Calculated properties

h-BN [P63/mmc], Mg on B's site next to a vacancy of B; PBE0 (remark: Mg_B–v_B(-3) may not be converged; Mg_B–v_B can rearrange into a lower defect; v_B can rearrange into a lower defect); binding energy (positive = bound) for (Mg_{B}-V_{B})′′′ formed from Mg_{B}′ + V_{B}′′: 0.86 eV